First-principles data

r2SCAN with HSE06 band edges gives hydrogen at an interstitial site in TlPt$_{2}$Se$_{3}$ (P$\bar{3}$m1, #164) an E(0/+1) - E$_{VBM}$ of 0.65 eV and an E$_{CBM}$ - E(0/+1) of 0.34 eV.